First-principles data

At the r²SCAN level, Ba5Sr12ZnFe12N24 (P1) shows a conventional cell volume of 1002 Å³, a number of formula units Z of 1 and a volume per atom of 18.56 Å³.
According to PET-OMat-S (machine-learned potential), chalcopyrite In0.5Ga0.5P (I-42d) has a conventional cell volume of 375.5 Å³, a number of atoms in the cell of 16 and a volume per atom of 23.47 Å³.
At the r²SCAN level, Fe2AlB2 (P2/m) shows a conventional cell volume of 132.9 Å³, a number of formula units Z of 3 and a volume per atom of 8.860 Å³.
At the PBEsol level, Pd (Fm-3m) shows a conventional cell volume of 58.16 Å³ and a number of atoms in the cell of 4.
According to PBEsol, Ge2Sn4Se5Te (P3m1) has a conventional cell volume (12 atoms) of 304.4 Å³.
At the MS0 level, HfGeAs (P4/nmm) shows a conventional cell volume of 108.4 Å³, a number of atoms in the cell of 6 and a volume per atom of 18.07 Å³.
According to PET-MAD-S 1.6+D3(BJ) (machine-learned potential), B4N3Sb (P-6m2) (remark: doubtful: it relaxed to a cell whose proportions differ from the given one's by over 8%) has a conventional cell volume of 110.5 Å³, a number of atoms in the cell of 8 and a volume per atom of 13.82 Å³.
At the PET-OMat-S (machine-learned potential) level, LaSc2Ga2 (I4/mmm) shows a conventional cell volume of 243.5 Å³ and a number of atoms in the cell of 10.